Computed values

compound	symmetry	theory	electron work function [eV]
A15 Mo3Si (211)	Pm-3n, No. 223	r²SCAN+rVV10	4.33